- MgAl<sub>2</sub>O<sub>4</sub> (P3m1), at a temperature of 300 K: r²SCAN median free path (heat carriers) 99 nm, median speed (heat carriers) 5.9 km/s, median lifetime (heat carriers) 15 ps
- MgSO4 (I41/amd): HSE06 lattice constant a 6.606 Å, lattice constant c 5.666 Å, density 3.233 g/cm³, mean distance to the nearest neighbour 1.594 Å, shortest distance between two atoms 1.473 Å [lab value: MgSO4 (orthorhombic): density = 2.93 g/cm³]
- Y<sub>3</sub>Co<sub>2</sub>Ge<sub>7</sub> (Cmmm): r²SCAN resistivity times mean free path along worst axis 39.0 ×10⁻¹⁶ Ω m²
- Y<sub>3</sub>InSe<sub>6</sub> (R3): AMSET without the carriers' screening of phonons (r²SCAN's bands fitted to HSE06's, with spin-orbit coupling) mobility of electrons at 600 K by AMSET 3 cm²/(V s), peak power factor with electrons at 600 K by AMSET 6.1 μW/(cm K²), Seebeck coefficient with 10¹⁹ electrons per cm³ at 600 K by AMSET -495 μV/K, peak figure of merit with electrons at 600 K for an assumed lattice 0.32, mobility of electrons at 600 K by AMSET along the second-best axis 4 cm²/(V s), rate at which polar phonons scatter electrons in the pure crystal at 600 K 441.6 per ps
- LaSc<sub>2</sub>MgPt<sub>2</sub> (P-3m1): r²SCAN absorption of a small sphere in water (400 to 700 nm) 22 μm²/μm³, absorption of a small sphere in water (700 to 1350 nm) 6.2 μm²/μm³
- Hf<sub>0.44</sub>Al<sub>0.32</sub>Si<sub>0.24</sub>O<sub>1.84</sub> glass: r²SCAN+rVV10 (remark: a learned potential made the glass) density 5.792 g/cm³, Young's modulus 115.052 GPa, mean coordination of the cations 5.118, mean bond length 1.929 Å, formation energy -3.345 eV/atom
- Te<sub>2</sub>SeO<sub>7</sub> (Pmn2<sub>1</sub>), p-type transport: HSE06 + SOC highest power factor over relaxation time (300 K) 5.8 ×10¹⁰ W/(m K² s), highest power factor over relaxation time (600 K) 13 ×10¹⁰ W/(m K² s), highest power factor over relaxation time (900 K) 17 ×10¹⁰ W/(m K² s)
- C<sub>12</sub>H<sub>12</sub>F<sub>4</sub>O<sub>8</sub>Zn (P-1): r²SCAN+rVV10 energy above hull 269 meV/atom, cohesive energy 4.76 eV/atom, density 2.00 g/cm³
- Rb<sub>3</sub>PaGe<sub>2</sub>Se<sub>6</sub> (C2/m): r²SCAN+rVV10 volume 29 Å³ per atom
- paramelaconite (Cu<sub>4</sub>O<sub>3</sub>): r²SCAN+U shear modulus 21 GPa, Young's modulus 61 GPa
- GeSbTe<sub>3</sub> (10-14) (R-3), Te-terminated, with Ge beneath, from the bulk band edges: HSE06 surface ionization energy 5.1 eV
- ULi₂KBr₆ (#15): r²SCAN+U energy above hull 55 meV/atom, density 3.51 g/cm³